Computed values

Ba1 Ga1 O1 Zn1 [P4/nmm, tetragonal] was studied in r2SCAN meta-GGA, where its magnetization M equals 0.00 μ_B/atom. Within r2SCAN meta-GGA, Mg1 Rh1 Zn1 [Amm2, orthorhombic] is found to have a real part of the dielectric function at 633 nm of -5.1 and an absorptive part ε_2 of the complex permittivity for 633 nm light of 18.